Computed values

Q: What does r²SCAN give for LiNbO₂ [R3m]?
A: The nonpolar reference energy per atom above the polar state is 201 meV/atom.